{"formula": "LiHgI3", "sg": "Cmc21", "xc": "r2SCAN+rVV10", "density [g/cm³]": 5.63, "energy above competing phases [meV/atom]": 4, "cohesive energy [eV/atom]": 2.09}
{"formula": "silicon monotelluride", "sg": "C2", "xc": "r2SCAN+rVV10 and r2SCAN", "electron Frohlich coupling": 0.254, "electron polaron binding [meV]": 5.2, "electron polaron mass [m_e]": 0.38, "hole Frohlich coupling": 0.270, "hole polaron binding [meV]": 6.0, "hole polaron mass [m_e]": 0.39}